Simulation summary

ScInSe2 (P6_3/mmc); PBEsol, harmonic, at constant volume; PBEsol harmonic phonon heat capacity CV at 298 K 96.0 J/(mol K)
DyNiIn (P-62m), element: Ni; PBEsol, harmonic, at constant volume; PBEsol harmonic phonon heat capacity CV at 298 K 72.6 J/(mol K)
ordered Hf0.5Zr2.5N2 (C2/m); PBEsol, harmonic, at constant volume; PBEsol harmonic phonon heat capacity CV at 298 K 102.0 J/(mol K)
Tc2PdPt8 (C2/m), element: Pt; PBEsol, harmonic, at constant volume; PBEsol harmonic phonon heat capacity CV at 298 K 263 J/(mol K)